Computed values

Task: estimate the r2SCAN with spin–orbit coupling result for n-type conduction in In<sub>2</sub>O(PO<sub>4</sub>) [P-1].
Answer: Seebeck coefficient α for a doping density of 1e+18/cm³ at 900 K -634 μV K⁻¹, Seebeck coefficient α for a doping density of 1e+19/cm³ at 900 K -436 μV K⁻¹, Seebeck coefficient α for a doping density of 1e+20/cm³ at 900 K -244 μV K⁻¹ and Seebeck coefficient α for a doping density of 1e+21/cm³ at 900 K -82 μV K⁻¹

Q: What does HSE06 with spin–orbit coupling give for n-type conduction in Tl<sub>2</sub>PbMo<sub>2</sub>O<sub>8</sub> [R-3m]?
A: The Seebeck coefficient α for a doping density of 1e+18/cm³ at 900 K is -710 μV K⁻¹, the Seebeck coefficient α for a doping density of 1e+19/cm³ at 900 K is -511 μV K⁻¹, the Seebeck coefficient α for a doping density of 1e+20/cm³ at 900 K is -313 μV K⁻¹ and the Seebeck coefficient α for a doping density of 1e+21/cm³ at 900 K is -121 μV K⁻¹.

Task: estimate the HSE06 with spin–orbit coupling result for n-type conduction in Ag<sub>2</sub>AuPS<sub>4</sub> [Fmm2].
Answer: Seebeck coefficient α for a doping density of 1e+18/cm³ at 900 K -543 μV K⁻¹, Seebeck coefficient α for a doping density of 1e+19/cm³ at 900 K -351 μV K⁻¹, Seebeck coefficient α for a doping density of 1e+20/cm³ at 900 K -198 μV K⁻¹ and Seebeck coefficient α for a doping density of 1e+21/cm³ at 900 K -96 μV K⁻¹

Q: What does r2SCAN with spin–orbit coupling give for n-type conduction in AgCuCdGeSe<sub>4</sub> [I-4] (remark: The undoped crystal's own electrons and holes change the coefficient by 10 μV/K or more up to 10¹⁸ per cm³ at 600 K and up to 10¹⁹ at 900 K, and the second set's often at heavier doping and lower temperature too. Those values hang on the gap, and on giving electrons and holes the same relaxation time. r2SCAN usually makes a gap too narrow. HSE06 gives these bands a gap of 0.76 eV)?
A: The Seebeck coefficient α for a doping density of 1e+18/cm³ at 900 K is -86 μV K⁻¹, the Seebeck coefficient α for a doping density of 1e+19/cm³ at 900 K is -111 μV K⁻¹ and the Seebeck coefficient α for a doping density of 1e+20/cm³ at 900 K is -96 μV K⁻¹.

Task: estimate the r2SCAN with spin–orbit coupling result for n-type conduction in HfSiTe (hafnium silicon telluride) [P4/nmm] (remark: The undoped crystal's own electrons and holes change the coefficient by 10 μV/K or more up to 10²¹ per cm³ at 300 K, up to 10²¹ at 600 K and up to 10²¹ at 900 K, and the second set's often at heavier doping and lower temperature too. Those values hang on the overlap, and on giving electrons and holes the same relaxation time. r2SCAN can close a real gap. HSE06 gives these bands no gap).
Answer: Seebeck coefficient α for a doping density of 1e+18/cm³ at 900 K -4 μV K⁻¹, Seebeck coefficient α for a doping density of 1e+19/cm³ at 900 K -4 μV K⁻¹ and Seebeck coefficient α for a doping density of 1e+20/cm³ at 900 K -3 μV K⁻¹

Q: What does r2SCAN with spin–orbit coupling give for mobile holes (h⁺) in Bi<sub>3</sub>InS<sub>6</sub> [Cmc2<sub>1</sub>] (remark: The undoped crystal's own electrons and holes change the coefficient by 10 μV/K or more up to 10¹⁸ per cm³ at 900 K, and the second set's often at heavier doping and lower temperature too. Those values hang on the gap, and on giving electrons and holes the same relaxation time. r2SCAN usually makes a gap too narrow. HSE06 gives these bands a gap of 1.46 eV)?
A: The Seebeck coefficient α for a doping density of 1e+18/cm³ at 900 K is 498 μV K⁻¹, the Seebeck coefficient α for a doping density of 1e+19/cm³ at 900 K is 594 μV K⁻¹, the Seebeck coefficient α for a doping density of 1e+20/cm³ at 900 K is 400 μV K⁻¹ and the Seebeck coefficient α for a doping density of 1e+21/cm³ at 900 K is 202 μV K⁻¹.

Q: What does r2SCAN with spin–orbit coupling give for mobile holes (h⁺) in ordered Sb<sub>2</sub>Se<sub>1.5</sub>S<sub>1.5</sub> [Pmc2<sub>1</sub>] (remark: The undoped crystal's own electrons and holes change the coefficient by 10 μV/K or more up to 10¹⁸ per cm³ at 900 K, and the second set's often at heavier doping and lower temperature too. Those values hang on the gap, and on giving electrons and holes the same relaxation time. r2SCAN usually makes a gap too narrow. HSE06 gives these bands a gap of 1.40 eV)?
A: The Seebeck coefficient α for a doping density of 1e+18/cm³ at 900 K is 476 μV K⁻¹, the Seebeck coefficient α for a doping density of 1e+19/cm³ at 900 K is 529 μV K⁻¹, the Seebeck coefficient α for a doping density of 1e+20/cm³ at 900 K is 335 μV K⁻¹ and the Seebeck coefficient α for a doping density of 1e+21/cm³ at 900 K is 153 μV K⁻¹.

Q: What does r2SCAN with spin–orbit coupling give for n-type conduction in BaNb<sub>2</sub>O<sub>3</sub>(AsO<sub>4</sub>)<sub>2</sub> [R-3m]?
A: The Seebeck coefficient α for a doping density of 1e+18/cm³ at 900 K is -716 μV K⁻¹, the Seebeck coefficient α for a doping density of 1e+19/cm³ at 900 K is -518 μV K⁻¹, the Seebeck coefficient α for a doping density of 1e+20/cm³ at 900 K is -328 μV K⁻¹ and the Seebeck coefficient α for a doping density of 1e+21/cm³ at 900 K is -184 μV K⁻¹.

Q: What does r2SCAN with spin–orbit coupling give for holes in defect chalcopyrite CdAl2S4 [I-4]?
A: The Seebeck coefficient α for a doping density of 1e+18/cm³ at 900 K is 859 μV K⁻¹, the Seebeck coefficient α for a doping density of 1e+19/cm³ at 900 K is 661 μV K⁻¹, the Seebeck coefficient α for a doping density of 1e+20/cm³ at 900 K is 462 μV K⁻¹ and the Seebeck coefficient α for a doping density of 1e+21/cm³ at 900 K is 264 μV K⁻¹.

Task: estimate the r2SCAN with spin–orbit coupling result for mobile holes (h⁺) in Zr<sub>3</sub>Pd<sub>4</sub>Bi<sub>2</sub>Sb<sub>2</sub> [I-42m] (remark: The undoped crystal's own electrons and holes change the coefficient by 10 μV/K or more up to 10¹⁸ per cm³ at 600 K and up to 10¹⁹ at 900 K, and the second set's often at heavier doping and lower temperature too. Those values, of which some even have their sign reversed, hang on the gap, and on giving electrons and holes the same relaxation time. HSE06 gives these bands a gap of 0.58 eV).
Answer: Seebeck coefficient α for a doping density of 1e+18/cm³ at 900 K -21 μV K⁻¹, Seebeck coefficient α for a doping density of 1e+19/cm³ at 900 K 215 μV K⁻¹, Seebeck coefficient α for a doping density of 1e+20/cm³ at 900 K 274 μV K⁻¹ and Seebeck coefficient α for a doping density of 1e+21/cm³ at 900 K 115 μV K⁻¹

Task: estimate the r2SCAN with spin–orbit coupling result for mobile holes (h⁺) in ordered Hg<sub>0.5</sub>Zn<sub>0.5</sub>S [I-42d] (remark: The undoped crystal's own electrons and holes change the coefficient by 10 μV/K or more up to 10¹⁸ per cm³ at 900 K, and the second set's often at heavier doping and lower temperature too. Those values hang on the gap, and on giving electrons and holes the same relaxation time. r2SCAN usually makes a gap too narrow. HSE06 gives these bands a gap of 1.62 eV).
Answer: Seebeck coefficient α for a doping density of 1e+18/cm³ at 900 K 674 μV K⁻¹, Seebeck coefficient α for a doping density of 1e+19/cm³ at 900 K 528 μV K⁻¹, Seebeck coefficient α for a doping density of 1e+20/cm³ at 900 K 333 μV K⁻¹ and Seebeck coefficient α for a doping density of 1e+21/cm³ at 900 K 153 μV K⁻¹

Task: estimate the r2SCAN with spin–orbit coupling result for n-type conduction in Mg<sub>2</sub>ZnP<sub>2</sub> [P3m1].
Answer: Seebeck coefficient α for a doping density of 1e+18/cm³ at 900 K -653 μV K⁻¹, Seebeck coefficient α for a doping density of 1e+19/cm³ at 900 K -456 μV K⁻¹, Seebeck coefficient α for a doping density of 1e+20/cm³ at 900 K -265 μV K⁻¹ and Seebeck coefficient α for a doping density of 1e+21/cm³ at 900 K -112 μV K⁻¹

Q: What does HSE06 with spin–orbit coupling give for n-type conduction in 6H-rubidium magnesium hydride?
A: The Seebeck coefficient α for a doping density of 1e+18/cm³ at 900 K is -513 μV K⁻¹, the Seebeck coefficient α for a doping density of 1e+19/cm³ at 900 K is -317 μV K⁻¹ and the Seebeck coefficient α for a doping density of 1e+20/cm³ at 900 K is -137 μV K⁻¹.

Q: What does r2SCAN with spin–orbit coupling give for mobile holes (h⁺) in CoSb<sub>3</sub> (cobalt triantimonide) [Im-3] (remark: The undoped crystal's own electrons and holes change the coefficient by 10 μV/K or more up to 10¹⁸ per cm³ at 600 K and up to 10¹⁹ at 900 K, and the second set's often at heavier doping and lower temperature too. Those values hang on the gap, and on giving electrons and holes the same relaxation time. HSE06 gives these bands a gap of 0.65 eV)?
A: The Seebeck coefficient α for a doping density of 1e+18/cm³ at 900 K is 138 μV K⁻¹, the Seebeck coefficient α for a doping density of 1e+19/cm³ at 900 K is 220 μV K⁻¹, the Seebeck coefficient α for a doping density of 1e+20/cm³ at 900 K is 203 μV K⁻¹ and the Seebeck coefficient α for a doping density of 1e+21/cm³ at 900 K is 127 μV K⁻¹.

Q: What does HSE06 with spin–orbit coupling give for n-type conduction in Ca<sub>4</sub>Cu<sub>3</sub>Zn<sub>2</sub>P<sub>5</sub> [P6<sub>3</sub>/mmc]?
A: The Seebeck coefficient α for a doping density of 1e+18/cm³ at 900 K is 119 μV K⁻¹, the Seebeck coefficient α for a doping density of 1e+19/cm³ at 900 K is -295 μV K⁻¹, the Seebeck coefficient α for a doping density of 1e+20/cm³ at 900 K is -338 μV K⁻¹ and the Seebeck coefficient α for a doping density of 1e+21/cm³ at 900 K is -163 μV K⁻¹.

Q: What does r2SCAN with spin–orbit coupling give for n-type conduction in delafossite AgRhO<sub>2</sub> [R-3m] (remark: The undoped crystal's own electrons and holes change the coefficient by 10 μV/K or more up to 10¹⁹ per cm³ at 900 K, and the second set's often at heavier doping and lower temperature too. Those values hang on the gap, and on giving electrons and holes the same relaxation time. r2SCAN usually makes a gap too narrow. HSE06 gives these bands a gap of 2.12 eV)?
A: The Seebeck coefficient α for a doping density of 1e+18/cm³ at 900 K is -393 μV K⁻¹, the Seebeck coefficient α for a doping density of 1e+19/cm³ at 900 K is -469 μV K⁻¹, the Seebeck coefficient α for a doping density of 1e+20/cm³ at 900 K is -312 μV K⁻¹ and the Seebeck coefficient α for a doping density of 1e+21/cm³ at 900 K is -137 μV K⁻¹.

Q: What does r2SCAN with spin–orbit coupling give for mobile holes (h⁺) in Mg<sub>2</sub>HgTe<sub>3</sub> [Cc]?
A: The Seebeck coefficient α for a doping density of 1e+18/cm³ at 900 K is 667 μV K⁻¹, the Seebeck coefficient α for a doping density of 1e+19/cm³ at 900 K is 469 μV K⁻¹, the Seebeck coefficient α for a doping density of 1e+20/cm³ at 900 K is 275 μV K⁻¹ and the Seebeck coefficient α for a doping density of 1e+21/cm³ at 900 K is 105 μV K⁻¹.

Q: What does HSE06 with spin–orbit coupling give for holes in BeAlB [F-43m]?
A: The Seebeck coefficient α for a doping density of 1e+18/cm³ at 900 K is 16 μV K⁻¹, the Seebeck coefficient α for a doping density of 1e+19/cm³ at 900 K is 68 μV K⁻¹, the Seebeck coefficient α for a doping density of 1e+20/cm³ at 900 K is 222 μV K⁻¹ and the Seebeck coefficient α for a doping density of 1e+21/cm³ at 900 K is 92 μV K⁻¹.

Task: estimate the r2SCAN with spin–orbit coupling result for n-type conduction in Pt<sub>2</sub>NiGe [Fmmm] (remark: The undoped crystal's own electrons and holes change the coefficient by 10 μV/K or more up to 10²¹ per cm³ at 300 K, up to 10²¹ at 600 K and up to 10²¹ at 900 K, and the second set's often at heavier doping and lower temperature too. Those values, of which some even have their sign reversed, hang on the overlap, and on giving electrons and holes the same relaxation time. HSE06 gives these bands no gap).
Answer: Seebeck coefficient α for a doping density of 1e+18/cm³ at 900 K -9 μV K⁻¹, Seebeck coefficient α for a doping density of 1e+19/cm³ at 900 K -9 μV K⁻¹, Seebeck coefficient α for a doping density of 1e+20/cm³ at 900 K -12 μV K⁻¹ and Seebeck coefficient α for a doping density of 1e+21/cm³ at 900 K -44 μV K⁻¹

Task: estimate the HSE06 with spin–orbit coupling result for mobile holes (h⁺) in ordered Bi<sub>2</sub>Te<sub>1.5</sub>Se<sub>1.5</sub> [Cm].
Answer: Seebeck coefficient α for a doping density of 1e+18/cm³ at 900 K -21 μV K⁻¹, Seebeck coefficient α for a doping density of 1e+19/cm³ at 900 K 45 μV K⁻¹, Seebeck coefficient α for a doping density of 1e+20/cm³ at 900 K 215 μV K⁻¹ and Seebeck coefficient α for a doping density of 1e+21/cm³ at 900 K 80 μV K⁻¹

Q: What does r2SCAN with spin–orbit coupling give for n-type conduction in BaY<sub>2</sub>S<sub>4</sub> [Pnma]?
A: The Seebeck coefficient α for a doping density of 1e+18/cm³ at 900 K is -572 μV K⁻¹, the Seebeck coefficient α for a doping density of 1e+19/cm³ at 900 K is -375 μV K⁻¹, the Seebeck coefficient α for a doping density of 1e+20/cm³ at 900 K is -186 μV K⁻¹ and the Seebeck coefficient α for a doping density of 1e+21/cm³ at 900 K is -56 μV K⁻¹.

Q: What does r2SCAN with spin–orbit coupling give for n-type conduction in BaAgF<sub>5</sub> [P-1] (remark: The undoped crystal's own electrons and holes change the coefficient by 10 μV/K or more up to 10¹⁹ per cm³ at 900 K, and the second set's often at heavier doping and lower temperature too. Those values hang on the gap, and on giving electrons and holes the same relaxation time. r2SCAN usually makes a gap too narrow. HSE06 gives these bands a gap of 2.98 eV; The electrons are so heavy that they may hop rather than move in bands, which the calculation assumes)?
A: The Seebeck coefficient α for a doping density of 1e+18/cm³ at 900 K is -226 μV K⁻¹, the Seebeck coefficient α for a doping density of 1e+19/cm³ at 900 K is -630 μV K⁻¹, the Seebeck coefficient α for a doping density of 1e+20/cm³ at 900 K is -442 μV K⁻¹ and the Seebeck coefficient α for a doping density of 1e+21/cm³ at 900 K is -241 μV K⁻¹.

Q: What does r2SCAN with spin–orbit coupling give for mobile holes (h⁺) in C<sub>20</sub>H<sub>26</sub>O<sub>16</sub>Zn<sub>2</sub> [P-1] (remark: The holes are so heavy that they may hop rather than move in bands, which the calculation assumes)?
A: The Seebeck coefficient α for a doping density of 1e+18/cm³ at 900 K is 729 μV K⁻¹, the Seebeck coefficient α for a doping density of 1e+19/cm³ at 900 K is 531 μV K⁻¹, the Seebeck coefficient α for a doping density of 1e+20/cm³ at 900 K is 331 μV K⁻¹ and the Seebeck coefficient α for a doping density of 1e+21/cm³ at 900 K is 115 μV K⁻¹.

Q: What does HSE06 with spin–orbit coupling give for electrons in Li2GeO3 [Cmc21]?
A: The Seebeck coefficient α for a doping density of 1e+18/cm³ at 900 K is -556 μV K⁻¹, the Seebeck coefficient α for a doping density of 1e+19/cm³ at 900 K is -358 μV K⁻¹ and the Seebeck coefficient α for a doping density of 1e+20/cm³ at 900 K is -174 μV K⁻¹.

Q: What does HSE06 with spin–orbit coupling give for mobile holes (h⁺) in CsSnSe<sub>3</sub> [P-1]?
A: The Seebeck coefficient α for a doping density of 1e+18/cm³ at 900 K is 764 μV K⁻¹, the Seebeck coefficient α for a doping density of 1e+19/cm³ at 900 K is 566 μV K⁻¹, the Seebeck coefficient α for a doping density of 1e+20/cm³ at 900 K is 368 μV K⁻¹ and the Seebeck coefficient α for a doping density of 1e+21/cm³ at 900 K is 173 μV K⁻¹.

Q: What does r2SCAN with spin–orbit coupling give for mobile holes (h⁺) in Au<sub>3</sub>NbTe<sub>2</sub>Se<sub>2</sub> [Cmm2] (remark: The undoped crystal's own electrons and holes change the coefficient by 10 μV/K or more up to 10¹⁸ per cm³ at 900 K, and the second set's often at heavier doping and lower temperature too. Those values hang on the gap, and on giving electrons and holes the same relaxation time. r2SCAN usually makes a gap too narrow. HSE06 gives these bands a gap of 1.46 eV)?
A: The Seebeck coefficient α for a doping density of 1e+18/cm³ at 900 K is 584 μV K⁻¹, the Seebeck coefficient α for a doping density of 1e+19/cm³ at 900 K is 407 μV K⁻¹, the Seebeck coefficient α for a doping density of 1e+20/cm³ at 900 K is 239 μV K⁻¹ and the Seebeck coefficient α for a doping density of 1e+21/cm³ at 900 K is 124 μV K⁻¹.

Task: estimate the HSE06 with spin–orbit coupling result for mobile holes (h⁺) in YCrO<sub>4</sub>F [C2/m] (remark: The holes are so heavy that they may hop rather than move in bands, which the calculation assumes).
Answer: Seebeck coefficient α for a doping density of 1e+18/cm³ at 900 K 830 μV K⁻¹, Seebeck coefficient α for a doping density of 1e+19/cm³ at 900 K 632 μV K⁻¹, Seebeck coefficient α for a doping density of 1e+20/cm³ at 900 K 433 μV K⁻¹ and Seebeck coefficient α for a doping density of 1e+21/cm³ at 900 K 232 μV K⁻¹

Task: estimate the r2SCAN with spin–orbit coupling result for n-type conduction in Na<sub>14</sub>Cd<sub>2</sub>O<sub>9</sub> [P-3].
Answer: Seebeck coefficient α for a doping density of 1e+18/cm³ at 900 K -505 μV K⁻¹, Seebeck coefficient α for a doping density of 1e+19/cm³ at 900 K -310 μV K⁻¹ and Seebeck coefficient α for a doping density of 1e+20/cm³ at 900 K -135 μV K⁻¹

Task: estimate the HSE06 with spin–orbit coupling result for mobile holes (h⁺) in Ag<sub>2</sub>ZnScF<sub>7</sub> [Imm2] (remark: The holes are so heavy that they may hop rather than move in bands, which the calculation assumes).
Answer: Seebeck coefficient α for a doping density of 1e+18/cm³ at 900 K 824 μV K⁻¹, Seebeck coefficient α for a doping density of 1e+19/cm³ at 900 K 625 μV K⁻¹, Seebeck coefficient α for a doping density of 1e+20/cm³ at 900 K 426 μV K⁻¹ and Seebeck coefficient α for a doping density of 1e+21/cm³ at 900 K 224 μV K⁻¹